Crystal; Symmetry; Theory; Result
Cd2AsCl; R3m; r2SCAN+D3(BJ); cell volume V (hexagonal axes, 12 atoms) 345.3 Å³
cubic Nb2MoRh intermetallic; Fm-3m, #225; AM05; cell volume V (16 atoms) 254.6 Å³
tetragonal magnesium cadmium tin arsenide MgCdSn2As4; I-4, #82; GGA-PBEsol; "cell volume V 443.4 Å³; number of formula units Z 2"
dolomite-type CdMgC2O6; R-3; PET-MAD-S 1.6 (machine-learned potential); "cell volume V (hexagonal axes) 308.7 Å³; number of formula units Z 3; volume per atom 10.29 Å³"
rutile niobium dioxide; -; GGA-PBE; cell volume V (6 atoms) 72.09 Å³
rutile-type ruthenium dioxide; -; GGA-PBE; "cell volume V (Z = 2) 64.17 Å³; volume per atom 10.70 Å³"
trigonal indium gallium arsenide InGaAs2; P3m1, #156; GGA-PBE; "cell volume V (4 atoms) 106.8 Å³; volume per atom 26.69 Å³"
Nb3Ni; Pm-3m; GGA-PBEsol; "cell volume V 63.42 Å³; number of atoms in the cell 4"
colquiriite-type VCaLiF6; -; MACE-MPA-0 (machine-learned potential); "cell volume V 237.4 Å³; number of formula units Z 2; volume per atom 13.19 Å³"
triclinic MnRbP2Se7; P1, #1; r2SCAN+rVV10; "cell volume V 297.8 Å³; number of atoms in the cell 11"
monoclinic SiGe; P21/m, #11; r²SCAN; "cell volume V 171.7 Å³; number of formula units Z 4"
Li4GeO4; Cmcm; DFT-LDA; "cell volume V 338.9 Å³; number of atoms in the cell 36"
rhombohedral cadmium zinc sulfide Cd4ZnS5; R3m, #160; Stillinger-Weber (force field); "cell volume V (hexagonal axes) 710.9 Å³; number of atoms in the cell 30; volume per atom 23.70 Å³"
beta-yttrium trialuminide; -; MS-B86bl; cell volume V (hexagonal axes, 36 atoms) 706.6 Å³
C4H9NO4S; Pc; rVV10; cell volume V (Z = 2) 357.6 Å³
LuY15Ag16Se32; P1; HSE; "cell volume V 1602 Å³; number of atoms in the cell 64; volume per atom 25.03 Å³"